Computed values

Calculations on cubic RbZr2P3O12 (P213) with a learned potential, quasi-harmonic to first order, on a structure that the potential relaxed and DFT didn't yield a coefficient of linear thermal expansion parallel to c at 300 K (machine learning force field) of 0.4 10⁻⁶/K. As measured, RbZr2P3O12 (rhombohedral, NaZr2(PO4)3 type, R-3c) has a linear thermal expansion coefficient of -0.36 10⁻⁶/K (293 to 1273 K, average linear coefficient). With a learned potential, quasi-harmonic to first order, on a structure that the potential relaxed and DFT didn't, we obtain for hexagonal Zr3Nb2Pb3As (P63/mcm) a coefficient of linear thermal expansion parallel to c at 300 K (machine learning force field) of 11.3 10⁻⁶/K.